Calculated properties

[DFT-PBEsol] Mg7CrTa16O48 in Fmmm, orthorhombic: formation enthalpy = -2.88 eV per atom
[r2SCAN+rVV10] Zn2AlO2(AsO4) in P2/c, monoclinic: formation enthalpy = -2.02 eV per atom
[rev-vdW-DF2] orthorhombic yttrium fluoride in Pnma, orthorhombic: formation enthalpy = -4.29 eV per atom; vs observed: formation enthalpy = -1770.8 kJ/mol
[DFT-r2SCAN] NaBaBO3 in C2/m, monoclinic: formation enthalpy = -2.74 eV per atom
[DFT-HSE06] Pb16PtZr16O47 in P1, triclinic: formation enthalpy = -2.47 eV per atom
[r2SCAN0] wurtzite ZnO in P63mc: formation enthalpy = -1.71 eV per atom; vs observed: formation enthalpy = -83.2 kcal/mol (wurtzite)
[DFT-r2SCAN] Mn2FeB2 in Cmmm: formation enthalpy = -0.31 eV per atom
[AM05] Ni3GeS4 in Pmm2 (remark: doubtful: it includes the strain energy of another functional's geometry): formation enthalpy = -0.29 eV per atom
[r2SCAN+U] ordered Hf0.25Ti1.75Si2O7 in C2, monoclinic: formation enthalpy = -3.16 eV per atom
[r2SCAN+U] Ni2Sc2O5 in P-1: formation enthalpy = -2.69 eV per atom
[DFT-r2SCAN] ZrNb3Al2C2 in P3m1: formation enthalpy = -0.63 eV per atom
[r2SCAN+rVV10] Nb2VMn3 in P4/mmm, tetragonal: formation enthalpy = -0.04 eV per atom